As2Ca2Cd [Cmc2_1, #36] was studied in HSE06+D3, where its unit cell volume equals 475.2 Å³ and its number of atoms in the cell equals 20. Within Stillinger-Weber (force field), Cd5S3Se2 [R3m, #160] is found to have a cell volume (hexagonal axes, 30 atoms) of 778.4 Å³.